Calculated properties

Ca₈PtAg₂ intermetallic [C2/m, No. 12] was studied in r2SCAN meta-GGA, where its states at the Fermi level equals 0.84 per eV per atom.